DFT-r2SCAN predicts that Ca5Zn2Sn5 [Immm] has an E_form of -0.61 eV/atom.

DFT-r2SCAN predicts that a substitutionally disordered alloy of Sc0.5Ga0.5TaO4 [P2/c, No. 13] has an E_form of -3.08 eV/atom.

DFT-r2SCAN gives CsPo [Pbam] an E_form of -0.95 eV/atom.

DFT-r2SCAN gives monoclinic SrRuSn2 [P2_1/m, No. 11] an E_form of -0.41 eV/atom.

DFT-PBEsol predicts that Co2Ni9As [P4/mmm] has an E_form of -0.05 eV/atom.

rMS-RPBEl predicts that NpCr2Ge2 [I4/mmm] has an E_form of -0.03 eV/atom.

DFT-r2SCAN predicts that tetragonal BaPd2As2 [P4/nmm, No. 129] has an E_form of -0.84 eV/atom.

DFT-r2SCAN gives rhombohedral ordered Hf0.75Zr0.25Rh [R-3m, No. 166] an E_form of -0.86 eV/atom.

DFT-r2SCAN gives monoclinic Mn7Ge4 [Cm, No. 8] an E_form of -0.12 eV/atom.

DFT-r2SCAN gives SrCrO4 [I41/a] an E_form of -2.54 eV/atom. As measured, SrCrO4 (monoclinic, P21/c) has a formation enthalpy of -1435 kJ/mol.

DFT-r2SCAN gives monoclinic Ac4N2S3 [C2/m, No. 12] an E_form of -2.11 eV/atom.

r2SCAN+rVV10 predicts that monoclinic Ca6Sb2AsP [P2_1/c, No. 14] has an E_form of -1.28 eV/atom.

DFT-r2SCAN gives tetragonal Ag4PaF10 [I4/m, No. 87] an E_form of -2.36 eV/atom.

MS0 gives MgNiGa [I4mm] an E_form of -0.29 eV/atom.

DFT-r2SCAN gives Y3MgIr3Zn2 [Amm2] an E_form of -0.72 eV/atom.

PET-OMAD-S (machine-learned potential) predicts that hexagonal Sc4C2SSe [P-6m2, No. 187] has an E_form of -1.33 eV/atom.